La4Pd2Au5 in P2/m | r²SCAN | volume of the unit cell: 271.1 Å³ | number of atoms in the cell: 11 | volume per atom: 24.65 Å³
monoclinic CaMn3V4O12 in C2/m | r2SCAN+U | cell volume V (40 atoms): 406.0 Å³
cubic W4PdGaS8 in F-43m | PET-OMat-S (machine-learned potential) | cell volume V: 1041 Å³ | number of formula units Z: 4
orthorhombic aluminum monoxide (AlO) in Imm2 | SG4 | cell volume V (Z = 4): 116.9 Å³
RuSeS in Pmn21 | r²SCAN | unit cell volume (Z = 2): 101.3 Å³
monoclinic Al12Hf35N25 in C2/m | r²SCAN | conventional cell volume (144 atoms): 1968 Å³
2H-YCuO2 in P6_3/mmc | r²SCAN | conventional cell volume (8 atoms): 122.6 Å³
orthorhombic Hf3Co in Cmcm | r²SCAN | unit-cell volume: 305.8 Å³ | number of formula units Z: 4
orthorhombic AuRhF4 in Cmmm | rVV10 | volume of the conventional unit cell: 187.7 Å³ | number of atoms in the cell: 12
orthorhombic MnGaO3 in Pmma | HSE | unit cell volume (Z = 2): 111.3 Å³
orthorhombic Mg2PtPd3 in Cmmm | PET-OMAD-S (machine-learned potential) | volume of the unit cell: 181.9 Å³ | number of formula units Z: 2 | volume per atom: 15.16 Å³
DyLaCdZn in F-43m | SevenNet-l3i5 (machine-learned potential) | unit cell volume (Z = 4): 428.3 Å³
tetragonal silver indium sulfide (AgInS2) in P-4m2 | r²SCAN | unit-cell volume: 98.06 Å³ | number of atoms in the cell: 4
tetragonal Fe4Pt4Ni in I4/mmm | EAM (force field) | volume of the conventional unit cell (18 atoms): 224.8 Å³
tetragonal Sc3PdGa2 in P4/mmm | r²SCAN | cell volume V: 110.4 Å³ | number of formula units Z: 1 | volume per atom: 18.40 Å³
SiSe2 in P21/c | rev-vdW-DF2 | unit cell volume (12 atoms): 317.4 Å³